Within r2SCAN with HSE06 band edges, WIr3 on AlGaN2(000-1) (remark: this method failed its lab check) is found to have an n-type Schottky barrier height of 1.90 eV and a p-type Schottky barrier height of 2.28 eV.
Within DFT (r2SCAN), N6 Zn1 in C2 (external pressure of 2 GPa) is found to have a median photon energy hν for optical transitions of 6.186 eV.
As1 Cu3 F6 O2 in C2/m was studied in r2SCAN+U+rVV10, where its Cu 3d partial density of states at the Fermi level per eV per Cu atom equals 0.11, its As 4s partial density of states at the Fermi level per eV per As atom equals 0.003, its As 4p partial density of states at the Fermi level per eV per As atom equals 0.001, its O 2p partial density of states at the Fermi level per eV per O atom equals 0.083 and its F 2p partial density of states at the Fermi level per eV per F atom equals 0.002.
Within DFT (r2SCAN), Ba1 Ir1 Ni2 in R3m is found to have a net magnetization of 0.18 μ_B/atom.
Within DFT (r2SCAN), H1 Pa1 S5 Sr2 in Cmc21 is found to have a ΔH_f of -1.83 eV per atom.
Fe5 Ir1 in Cmmm was studied in DFT (r2SCAN), where its bare Drude plasma energy equals 4.79 eV, its lowest bare plasma energy over all polarisations equals 3.98 eV, its lowest volume plasmon energy E_p equals 15.62 eV, its plasmonic figure of merit −ε′/ε″ at 633 nm equals 0.11, its solar absorptance of an opaque sample equals 38 % and its visible light transmission (VLT) through a 10 nm film equals 22 %.
Within r2SCAN+rVV10, Cs1 Pa1 Pd1 Se3 in P21/m is found to have a N(E_F) with SOC of 0.52 per eV per atom.
Ac1 As1 S1 in Pnma was studied in DFT (r2SCAN), where its calculated density equals 6.93 g cm⁻³, its E_hull (compound itself excluded from the hull) equals -86 meV/atom and its cohesive energy E_c equals 5.02 eV per atom.
Cr1 Mn4 Ta1 in F-43m was studied in DFT (r2SCAN), where its abs(m_spin) on Cr (SOC) equals 3.20 Bohr magnetons and its abs(m_spin) on Mn (SOC) equals 2.64 Bohr magnetons.
Within r2SCAN with HSE06 band edges, an interstitial H atom (H_i) in Cu1 Ga1 Mg2 Se4 in I-42m (growth conditions most conducive to defect formation) (remark: further charges may be stable) is found to have a formation energy at the VBM for charge state +1 of 0.61 eV, a formation energy at the VBM for charge state 0 of 2.04 eV and a formation energy at the VBM for charge state -1 of 3.29 eV.
Within PBEsol+D3(BJ), RbNa2Cu3P2 in R-3m (remark: doubtful: the gap is so narrow that the bands may be inverted) is found to have a hole effective mass (harmonic mean over directions) of 0.159 m_e.
Al2 As4 Ca3 in C2/c (+2.4% equibiaxial strain in (010)) was studied in DFT-PBEsol, where its elastic strain energy equals 8.638 meV/atom and its average in-plane stress (σ_xx + σ_yy)/2 (tensile > 0) equals 2.260 GPa.
Within r2SCAN+rVV10, Ba1 Pt1 S2 in Cmcm is found to have a calculated energy band gap of 0.17 eV.
K2TiMo3O12 in R-3m was studied in DFT (r2SCAN), where its electron occupation of the 2p subshell per oxygen atom equals 4.8 and its VBM-referenced center of mass of the occupied O 2p partial DOS equals -2.18 eV.
Br1 Na6 O5 V1 in F-43m was studied in DFT (r2SCAN), where its V_zz(Na) equals 2.51 ×10²¹ V/m², its asymmetry parameter of the electric field gradient at Na equals 0.42, its magnitude of C_Q(Na) equals 6.31 MHz, its highest Na NQR frequency equals 3.25 MHz, its V_zz(V) equals 0.00 ×10²¹ V/m² and its V_zz(Br) equals 0.00 ×10²¹ V/m².
Within DFT-PBEsol, Ir1 Mn1 Ni1 V1 in Pmmm (+2% [100] uniaxial strain, lateral dimensions fixed) (remark: doubtful) is found to have a net magnetization of 0.35 μ_B/atom.